We ran PBEsol, harmonic, at constant volume on cubic SrVO3 and found that its constant-volume heat capacity at 298 K (PBEsol, harmonic approximation) is 98.0 J/(mol K). When LuCo2Tl (Pmma) is calculated with PBEsol, harmonic, at constant volume, the constant-volume heat capacity at 298 K (PBEsol, harmonic approximation) is 96.0 J/(mol K). We ran PBEsol, harmonic, at constant volume on LiCoPd2 (P-6m2) and found that its constant-volume heat capacity at 298 K (PBEsol, harmonic approximation) is 90.8 J/(mol K). We ran PBEsol, harmonic, at constant volume on HfNiSi (Pnma) and found that its constant-volume heat capacity at 298 K (PBEsol, harmonic approximation) is 66.6 J/(mol K).